Q: What does r2SCAN meta-GGA give for TaAg3Al2 (P63/mmc)?
A: The cell volume V is 202.0 Å³, the number of atoms in the cell is 12 and the volume per atom is 16.83 Å³.